First-principles data

Within PBEsol, AlScN$_2$ (P3m1, trigonal) (keeping the GaAlN$_2$ lattice) is found to have a static dielectric constant of 10.3.
Cu$_2$LaKAs$_2$ (C2/m, monoclinic) was studied in r²SCAN, where its magnetic moment equals 0.00 μB per atom.
hafnium silicate (HfSiO$_4$) (I$\bar{4}$m2, tetragonal) was studied in PBE, where its static dielectric constant equals 27.9. When HfSiO4 (amorphous) is measured, the static permittivity is 15.
Within r2SCAN+rVV10, monoclinic sodium hexachlorozirconate is found to have a static dielectric constant of 7.1.
Zn3BeTe4 (P-43m) was studied in r2SCAN+rVV10, where its magnetic moment equals 0.00 μB per atom.
Within PBE+D3(BJ), a P$_{Se}$ center in ScSbSeTe$_2$ (R3m, rhombohedral) (25% P-doped) is found to have a computed gap between filled and empty levels of 0.000 eV.
Within PBEsol, zinc-blende GaP (F-43m) is found to have a shear modulus (Hill average) of 52.68 GPa, a Young's modulus (Hill average) of 130.9 GPa, an elastic constant C11 of 134.0 GPa, an elastic constant C12 of 59.78 GPa and an elastic constant C44 of 66.64 GPa. Experimentally, it has a shear modulus of 56 GPa (polycrystal, 298 K), a Young's modulus of 140 GPa, a C11 of 141.2 GPa (zincblende, single crystal, 300 K, n-type, 1-8e16 cm-3), a C12 of 62.03 GPa (zinc blende, 300 K) and a C44 of 70.5 GPa (cubic, single crystal).
Fe$_2$CuNaO$_4$ (Pc, monoclinic) was studied in r²SCAN, where its computed least direct gap equals 1.16 eV.
Within HSE06, zirconium tetrabromide (ZrBr$_4$) (P2/c, monoclinic) is found to have a computed least direct gap of 3.83 eV.
A nanosheet of graphite (carbon) (P6$_3$/mmc, hexagonal) (layer count 2) was studied in rev-vdW-DF2, where its cleavage energy equals 0.39 J/m².
RuMgAs (P4/nmm, tetragonal) was studied in phonons alone in r2SCAN, at 300 K, where its mean free path of electrons at 300 K in r2SCAN equals 2.3 nm.
rubidium hexachloroantimonate(V) (RbSbCl$_6$) (R$\bar{3}$, rhombohedral) was studied in r2SCAN+rVV10, where its formation energy equals -1.35 eV per atom.
Be$_{18}$Fe$_2$MoV$_2$ (Fd$\bar{3}$m, cubic) was studied in r²SCAN, where its density equals 3.60 g/cm³, its energy above competing phases equals 183 meV/atom, its cohesive energy equals 4.05 eV/atom and its states at Fermi level equals 0.31 per eV per atom.
Within r²SCAN, TiCu4Ag (F-43m) is found to have a magnetic moment of 0.00 μB per atom.
AuIn2 (Fm-3m) was studied in WC, where its formation energy equals -0.25 eV per atom. Experiment gives AuIn2 (Fm-3m) a formation enthalpy of -18 kcal/mol, or -0.26 eV/atom (298.15 K).
Within a calculation of effective masses (r2SCAN on HSE06's structure, without spin-orbit coupling), YGeSbO$_6$ (R3, rhombohedral) is found to have a hole mass in the lightest direction of 3.87 mₑ, a holes' distance to the next band at their edge of 0.43 eV, an electrons' least distance to the next band, among the states near their edge of 2.28 eV and a holes' least distance to the next band, among the states near their edge of 0.14 eV.